Calculated properties

| Crystal | Space group | Theory | Shear modulus [GPa] | Young's modulus [GPa] | Poisson ratio | Density [g/cm³] | Hydrostatic bulk modulus [GPa] | Universal anisotropy index |
|---|---|---|---|---|---|---|---|---|
| SrIrAl4 | Pmma | r²SCAN | 48.4 | 118 | 0.22 | 5.40 | 67.2 | 0.80 |
| BaAs | Immm | r²SCAN+rVV10 | 11.5 | 31.1 | 0.35 | 4.69 | 34.0 | 2.0 |